Computed values

Calculations on Cr3Si-type Nb₃Si (at 300 kelvin) with r²SCAN yield a size of cubic forces relative to harmonic forces in per cent for classical thermal motion of 15, a 4ph percentage of the scattering rate of heat-carrying modes of 7 and a tunnelling contribution as a percentage of thermal conductivity of 1.
Calculations on InNbO4 in P2/c (at 600 K) with r²SCAN yield a size of cubic forces relative to harmonic forces in per cent for classical thermal motion of 21, a 4ph percentage of the scattering rate of heat-carrying modes of 8 and a tunnelling contribution as a percentage of thermal conductivity of 13.